hexagonal CrS (space group P63/mmc, no. 194) was studied in r2SCAN, where its cell volume (Z = 2) equals 63.88 Å³. Within LDA, trigonal Ga2CS (space group P3m1, no. 156) is found to have a cell volume of 61.69 Å³ and a number of formula units Z of 1. Within r2SCAN+rVV10, ZrTe (space group P-6m2) is found to have a unit cell volume of 47.96 Å³ and a number of formula units Z of 1. Within PET-OMat-S (machine-learned potential), tetragonal Hf2NbGe2 (space group P4/mbm, no. 127) is found to have a cell volume V (Z = 2) of 182.2 Å³ and a volume per atom of 18.22 Å³. Within revPBE+D3, trigonal PtSe2 (space group P-3m1, no. 164) is found to have a volume of the conventional unit cell of 57.30 Å³ and a number of atoms in the cell of 3. Within HSE06, Mg7CdTa16O48 (space group Fmmm) is found to have a unit cell volume of 3318 Å³ and a number of formula units Z of 4. Within LDA, tetragonal CoPdSi4 (space group P4/mmm, no. 123) is found to have a conventional cell volume (Z = 1) of 82.73 Å³ and a volume per atom of 13.79 Å³. Within WC, rhombohedral Ag2F3 (space group R-3c, no. 167) is found to have a cell volume (hexagonal axes, 30 atoms) of 458.5 Å³ and a volume per atom of 15.28 Å³. PoHgSe2 (space group C2/m) was studied in rVV10, where its unit cell volume equals 238.7 Å³ and its number of atoms in the cell equals 8. Within r2SCAN+rVV10, monoclinic ordered BiSbTe1.5S1.5 (space group Pm, no. 6) is found to have a unit cell volume of 297.8 Å³ and a number of atoms in the cell of 10. Within r2SCAN, Hg4AsP7 (space group P1) is found to have a unit-cell volume (12 atoms) of 282.8 Å³. Within PET-OMAD-S (machine-learned potential), tetragonal TaHfN (space group P4/nmm, no. 129) is found to have a volume of the conventional unit cell (6 atoms) of 84.88 Å³.